Simulation summary

LiAlSe2 (Pna21); crystal optics for second-harmonic generation (r2SCAN's bands, shifted to HSE06's gap); shortest phase-matching SHG output wavelength 735 nm; optical anisotropy Δn (1064 nm) 0.038